tetragonal Cr$_{2}$VO$_{4}$ (I4$_{1}$md) / r2SCAN+U / conventional cell volume 301.6 Å³ / number of formula units Z 4